First-principles data

Compound	Symmetry	Theory	Result
vanadium ruthenium phosphide V15RuP64	No. 5	r²SCAN	largest atomic moment 1.70 μB; magnetisation 0.03 T
Br2 Cl1 K1	No. 8	r2SCAN+rVV10 shifted to the HSE06 gap	refractive index at long wavelengths 1.99; electronic permittivity 3.94; refractive index at 589 nm 2.11; birefringence at long wavelengths 0.996; birefringence at 589 nm 1.231; onset of direct absorption at 1 per μm 3.49 eV
VO2(M)	-	r2SCAN+U shifted to the HSE06 gap	calculated onset above band gap 0.24 eV; onset of direct absorption at 10 per μm 2.49 eV; direct absorption at 589 nm 0.00 per μm; efficiency of an ideal solar cell 0.5 μm thick by direct absorption 16.7 %
CuPdCl4	Pbam	r2SCAN+rVV10	magnetic moment 0.00 μB per atom